With r2SCAN meta-GGA, we obtain for AgInC4N4 (P-43m) a conventional cell volume of 262.4 Å³ and a number of atoms in the cell of 10.